Calculations on Ga(001) on a Ti2O3(01-12) substrate, coincidence cell 3 with r2SCAN+rVV10 yield a work of separation of 0.961 J/m², a shortest distance across of 2.00 Å and a contact potential of 1.30 eV.
With r2SCAN+U, we obtain for Fe2CaSi4O12 (C2, #5) a net magnetic moment of 0.00 μB per atom.
With PBE0, we obtain for Si on Hf's site next to a vacancy of Hf in HfO2 (Pca21) (remark: the host may rearrange around Si_Hf–v_Hf(-2)) a metastable transition level above valence band (-1/-2) of 2.13 eV.
With G0W0+BSE, we obtain for NaNCO (Cmcm, #63) a binding energy of the lowest direct exciton of 3.502 eV and a refractive index at 589 nm with excitons of 1.576.
With DFT (r2SCAN), we obtain for Ta3NpRb2O12 (R-3m, #166) a calculated least direct gap of 0.94 eV and a calculated band gap with spin-orbit coupling of 0.79 eV.
With DFT (r2SCAN), we obtain for GdKGe2O6 (C2/c, #15) a mean Bader basin volume (K) of 18.3 Å³, a mean Bader basin volume (Gd) of 14.7 Å³, a mean Bader basin volume (Ge) of 8.0 Å³ and a mean Bader basin volume (O) of 16.4 Å³.
Calculations on the La2Sr29O32 (0 0 1) surface (I4/mmm, #139) with DFT (r2SCAN) yield a surface energy of 1.41 J/m².
With r2SCAN+rVV10, we obtain for ZrSc2Sr3As6 (C2/m, #12) a states at the Fermi level per eV per atom of its element (Sr 4d) of 0.22, a states at the Fermi level per eV per atom of its element (Sc 3d) of 0.17, a states at the Fermi level per eV per atom of its element (Zr 4d) of 0.18, a states at the Fermi level per eV per atom of its element (As 4s) of 0.006 and a states at the Fermi level per eV per atom of its element (As 4p) of 0.60.
Calculations on Y3Sc (P63/mmc) with DFT (r2SCAN) yield a site moments (Y) of 0.37 μB and a site moments (Sc) of 0.56 μB.
Calculations on SnLi4P6O18 (P1, #1) with DFT (r2SCAN) yield a nearest neighbours (P–O) of 1.47 Å, a nearest neighbours (Li–O) of 1.97 Å and a nearest neighbours (Sn–O) of 2.25 Å.
With DFT (r2SCAN), we obtain for IrFeBaP2 (I-4m2, #119) a largest spin moment within a sphere of 2.25 μB.
Calculations on YNa2RbI6 (C2, #5) with r2SCAN+rVV10 yield an energy above hull of 43 meV/atom, a cohesive energy of 3.16 eV/atom, a density of 4.00 g/cm³ and a formation energy with spin-orbit coupling of -1.533 eV/atom.
With r2SCAN+SOC, we obtain for valence-band holes in Sc3AsTe3 (P2_1/m, #11) (remark: The undoped crystal's own electrons and holes change the coefficient by 10 μV/K or more up to 10²⁰ per cm³ at 300 K, up to 10²¹ at 600 K and up to 10²¹ at 900 K, and the second set's often at heavier doping and lower temperature too. Those values, of which some even have their sign reversed, hang on the overlap, and on giving electrons and holes the same relaxation time. r2SCAN can close a real gap) a Seebeck coefficient at 300 K (doping 1e+18 per cm³) of -7 μV/K, a Seebeck coefficient at 300 K (doping 1e+19 per cm³) of -7 μV/K, a Seebeck coefficient at 300 K (doping 1e+20 per cm³) of -2 μV/K and a Seebeck coefficient at 300 K (doping 1e+21 per cm³) of 11 μV/K.
With HISS, we obtain for CrTaTi4B4 (P3m1, #156) a density of states within about 0.2 eV of the Fermi level of 0.277 states/eV per atom, a spin polarisation near the Fermi level of -25.47 % and a largest spin moment on one atom of 3.205 μB.
Calculations on Cu5AuAg2 (Immm, #71) with EAM (force field) yield a bulk modulus of 118 GPa.
Calculations on Rh5TlAl4 (P4/mmm) (+3.6% shear strain between [100] and [001]) with DFT (r2SCAN) yield a density of states within about 0.2 eV of the Fermi level of 0.251 states/eV per atom, an energy relative to the unstrained cell of 2.390 meV/atom and a shear stress of 1.477 GPa.